DFT results

Compound, Space group, System, Theory, Remark, Result
C9H3Co2FO6, C2/c, -, r²SCAN+rVV10, -, formation energy per atom -0.7 eV atom⁻¹
C2/m gallium oxide (100) covered by P2₁/m hafnium tritelluride (001), -, -, r²SCAN+rVV10, this method failed a lab check: work of separation, work of interfacial separation 0.372 J/m^2
gallium orthotantalate, "C2/m, No. 12", electron carriers, r²SCAN+SOC, -, maximum S²σ/τ at 300 K 6.8 ×10¹⁰ W/(m K² s); maximum S²σ/τ at 600 K 16 ×10¹⁰ W/(m K² s); maximum S²σ/τ at 900 K 25 ×10¹⁰ W/(m K² s)
RuZn₂Ga, "P2₁/m, No. 11", -, r2SCAN, -, absorption cross section per unit volume of a small sphere in water from 400 to 700 nm 12 μm²/μm³; absorption cross section per unit volume of a small sphere in water from 700 to 1350 nm 5.0 μm²/μm³
cubic diindium trioxide, -, pair made of Al on the In site and Mg on the In site (Al_In–Mg_In), PBE0, -, "binding energy E_b ((Al_In-Mg_In)⁰ formed from Al_In⁰ + Mg_In⁰, positive means attraction) 0.15 eV; binding energy E_b ((Al_In-Mg_In)⁻ formed from Al_In⁰ + Mg_In⁻, positive means attraction) -0.05 eV"
CuZn₂AlTe₄, "I-4, No. 82", -, HSE06, -, "calculated smallest direct band-gap energy E_g,dir 2.05 eV; calculated fundamental gap including spin–orbit effects 1.80 eV"
SrCa₂Au₂, "Cmc2₁, No. 36", -, r2SCAN, -, lightness (L*) 87; a* -4; colour coordinate b* 10; metric chroma C*_ab 11
La₄SiGeBr₄, "P2/m, No. 10", -, B1WC, -, calculated minimum direct energy gap 0.965 eV
ZrAuAl₂, "P4/mmm, No. 123", "Zn on the Al site (Zn_Al), on 1 of 16 sublattice sites", WC, doubtful: it includes the strain energy of another functional's geometry, substitutional energy 0.4 eV
zinc molybdenum oxide, "P2₁/c, No. 14", "Cr on the Mo site (Cr_Mo), on 1 of 4 sublattice sites", PBEsol, -, "lattice constant a 5.852 Å; unit-cell parameter b 10.13 Å; c-axis lattice parameter 11.48 Å; ⟨d_NN⟩ (dopant site, 4-fold coordination) 1.640 Å; ΔV/V (per-atom volumes) -5.912 %"
Tb₂MgGe₂, "P4/mbm, No. 127", -, HSE06, -, Seebeck coefficient S of the undoped material at 300 K 2 uV/K; Seebeck coefficient S of the undoped material at 600 K 4 uV/K; Seebeck coefficient S of the undoped material at 900 K 5 uV/K
Sr₂PdNiAs₄, "Amm2, No. 38", "(110) slab, t_film = 7.8 Å", PBEsol, -, density of states within about 0.2 eV of the Fermi energy 0.486 states/eV per atom
Ba3Mg4Ge4, Immm, -, r2SCAN, -, N(E_F) 0.070 per eV per atom
Hf2Nb3Si4, Pnma, (010) surface, r2SCAN, "on (010), next to Hf and Nb", activation barrier E_a for dissociative adsorption of CH₄(g) calculated with the r2SCAN functional 0.96 eV; r2SCAN TS energy for CH₄ dissociation relative to the gas-phase molecule and clean surface 0.96 eV; r2SCAN final-state (FS) energy of CH₄ split into neighbouring adsorbates 0.31 eV
MgGe(PO₄)₂, "C2/m, No. 12", evaluated at temperature T = 300 K, r2SCAN, -, median free path ℓ of the phonons that carry heat 29 nm; median v_g (heat carriers) 4.2 km/s; median lifetime of heat-carrying phonons 6.4 ps
Mg₂Al₂Te₂S₃, "P-3m1, No. 164", -, r²SCAN+rVV10, -, energy above the convex hull 34 meV/atom; cohesive energy 3.98 eV atom⁻¹; crystal density 3.49 g/cm3; heat of formation with spin-orbit effects included -1.156 eV atom⁻¹
NbV2B4, Immm, (112) surface, r2SCAN, -, work function Φ 4.7 eV
Sr2NdMn2O7, I4/mmm, -, r2SCAN, -, K_0 159 GPa
ZrV₂O₆, "P2₁/c, No. 14", -, r²SCAN+U+rVV10, -, formation energy per atom -2.9 eV atom⁻¹
Sr₄S₂BrCl₃, "Cm, No. 8", -, PET-MAD-S 1.6 (machine-learned potential), -, min. optical phonon freq. at Γ (imag. as negative) 63.62 cm⁻¹
Fe₄CuZn₄, "I4/mmm, No. 139", -, r2SCAN, -, average atomic basin volume of iron from Bader analysis 12.2 Å3; average atomic basin volume of copper from Bader analysis 13.0 Å3; average atomic basin volume of zinc from Bader analysis 12.8 Å3
Sc₃Au₄Si₄, "Immm, No. 71", -, r2SCAN, -, absorptive part ε_2 of the interband dielectric function averaged from 800 to 2500 nm 23
AuF₄, "Fdd2, No. 43", -, r²SCAN and HSE06, -, static dielectric constant 5
La₃NiPt₂ZnSn₂, "Amm2, No. 38", -, r2SCAN, -, resistivity–mean free path product along the worst axis 26.5 ×10⁻¹⁶ Ω m²